Calculated properties

According to PBE, monoclinic NaLiAl₂O₄ (Pc) has a volume of the unit cell of 187.1 Å³ and a number of formula units Z of 2. At the PET-OMAD-S (machine-learned potential) level, Sc3GaN4 (Pmmm) shows a volume of the unit cell (8 atoms) of 86.02 Å³ and a volume per atom of 10.75 Å³. At the vdW-DF3-opt2 level, B2 CsAu shows a unit cell volume (Z = 1) of 74.86 Å³ and a volume per atom of 37.43 Å³. According to PBEsol, monoclinic Ga₃BN₂As₂ (Pm) has a volume of the conventional unit cell of 109.7 Å³ and a number of atoms in the cell of 8.